DFT (r2SCAN) predicts that yttrium hexaboride (Pm-3m) has a volume of the unit cell (Z = 1) of 68.39 Å³. DFT (PBEsol) predicts that Rh4Ir (R-3m) has a unit cell volume (hexagonal axes, 15 atoms) of 204.2 Å³. hybrid DFT (HSE06) predicts that MgCd2S2Te (P3m1) has a cell volume of 166.2 Å³ and a number of formula units Z of 1. DFT (r2SCAN) gives Ba5BiPo4O15 (C2/m) a unit cell volume (100 atoms) of 1699 Å³.